Calculated properties

Fe$_2$Cr(PO$_4$)$_3$ (space group R$\bar{3}$c, No. 167)
functional: r2SCAN+U
hole mass (in the ab plane): 7.2 m_e
hole mass (along c): 6.5 m_e

SrYAgS$_3$ (space group P2$_1$/m, No. 11)
functional: DFT (r2SCAN)
theoretical band gap: 1.4 eV